First-principles data

We ran r2SCAN on ZnCu2SiSeS3 [Cm] and found that its ⟨ε_static⟩ is 9.5, its mean energy ⟨ħω⟩ of the polar phonon modes is 36 meV and its average phonon energy ⟨ħω⟩ is 27 meV.